With DFT (PBEsol), we obtain for hexagonal SrCo₃Ga₂ (space group P6/mmm, #191) an E_form of -0.15 eV atom⁻¹.